Simulation summary

Calculations on CsErSiS4 in P212121 with r²SCAN+rVV10 (remark: 4f moments left out) yield a magnetic moment of 0.00 μB/formula unit.